DFT results

C6H3Cl2OTl (P21/c, no. 14) / r2SCAN+rVV10 / elastic constant (C46) 0.3 GPa
zinc-blende GaSb (F-43m, no. 216), tellurium replacing antimony, in the growth regime where the defect forms most readily / r2SCAN+rVV10 with HSE06 band edges (remark: further charges may be stable) / formation energy with Fermi level in mid gap 0.58 eV
Na2ZnTiO4 (I-4, no. 82) / DFT (r2SCAN) / formation energy -2.38 eV per atom
Hf2MoAg (P4/mmm, no. 123) / DFT (r2SCAN) / nearest neighbours (Hf–Mo) 2.83 Å / nearest neighbours (Hf–Ag) 2.99 Å